Simulation summary

Q: What does r²SCAN+rVV10 give for ScBaTe₂ (space group R3̄m)?
A: The closest Sc–Te contact distance is 2.99 Å and the closest Ba–Te contact distance is 3.41 Å.

Task: estimate the r²SCAN+rVV10 result for CdGa2SnAs4 (space group I-42m) (at 300 K).
Answer: median phonon MFP for thermal transport 190 nm, median speed of heat-carrying phonons 2.3 km/s and median phonon lifetime (heat-carrying modes) 82 ps

Task: estimate the r2SCAN result for Sc5RuGa4 (space group P4/mmm).
Answer: Sc 3d contribution to N(EF) in states per eV per Sc atom 0.53, Ru 4d contribution to N(EF) in states per eV per Ru atom 0.14, Ga 4s contribution to N(EF) in states per eV per Ga atom 0.027 and Ga 4p contribution to N(EF) in states per eV per Ga atom 0.19

Q: What does r2SCAN give for H₃O₅LiS (space group Pna2₁)?
A: The E(VB) − E(VB−1) is 0.00 eV.

Q: What does r2SCAN give for CuNiHf₄ (space group P4/mmm)?
A: The logarithmic derivative of the magnetic moment with respect to volume is 10.9 and the inverse volume compressibility is 131 GPa.

Task: estimate the PBEsol result for Sn₂CuPd₂Au (space group P3m1) (+1% uniaxial strain along [1-100]).
Answer: cell volume per atom 16.7 Å³ per atom

Q: What does r²SCAN+rVV10 give for HgIn (011̄2)/RbDyS₂ (101̄4)?
A: The minimum distance across the interface d_min is 2.71 Å and the interface dipole is 1.12 eV.

Task: estimate the r2SCAN result for ZrCuGa (space group P63/mmc).
Answer: plasma energy 4.49 eV, Fermi velocity vF (rms) 4.09 ×10⁵ m/s, interconnect figure of merit ρλ 11.0 ×10⁻¹⁶ Ω m², ωp,min 4.36 eV, maximum plasma frequency 4.74 eV and ρλ product along the best axis 9.08 ×10⁻¹⁶ Ω m²

Task: estimate the r2SCAN result for Nb2Mn4Zn3C3 (space group C2/c).
Answer: plasma energy 1.82 eV, Fermi velocity vF (rms) 2.16 ×10⁵ m/s, interconnect figure of merit ρλ 35.1 ×10⁻¹⁶ Ω m², ωp,min 1.12 eV, maximum plasma frequency 2.25 eV and ρλ product along the best axis 24.4 ×10⁻¹⁶ Ω m²

Task: estimate the PBEsol, with the gap widened to HSE06's result for Ag₂KCsTe₂ (space group P3̄m1).
Answer: ε∞ (scissor-corrected to the HSE06 gap) 8.6 and static dielectric constant with the band gap corrected to the HSE06 value 12.7

Task: estimate the r2SCAN result for Sn₃AlIn₂Y₂ (space group Pmmm).
Answer: unscreened Drude plasma energy 6.39 eV, smallest eigenvalue of the unscreened plasma frequency tensor 6.34 eV, lowest plasmon energy 13.32 eV, localised surface plasmon Q factor (−ε1/ε2) for 633 nm light 0.65, solar absorptance αs (opaque) 25 % and luminous transmittance of a 10 nm thick film 17 %

Task: estimate the r2SCAN result for Sn₂PdRhSr (space group P4/nmm).
Answer: R at λ = 450 nm 50 %, R at λ = 550 nm 60 %, R at λ = 633 nm 64 % and R at λ = 650 nm 64 %

Task: estimate the r2SCAN result for PtFeV₂N (space group P4/mmm).
Answer: bulk modulus B 209 GPa

Task: estimate the r²SCAN+rVV10 with HSE06 band edges result for Pm on In's site in InAl4Sb5 (space group Imm2) (in the growth that favours it most).
Answer: defect formation energy E^f for a mid-gap Fermi level 2.25 eV

Q: What does r2SCAN give for Ni₂NaO₄ (space group P2/m)?
A: The site magnetic moment (max.) is 0.81 μ_B, the magnetic polarization J is 0.00 T and the FM stabilisation energy against the most favourable competing order is -3 meV per magnetic atom.

Q: What does r2SCAN give for InPt₂Ba (space group R3̄m)?
A: The hyperbolic window width is 0.14 eV and the mean ε2 over 800–2500 nm (interband only, no Drude term) is 25.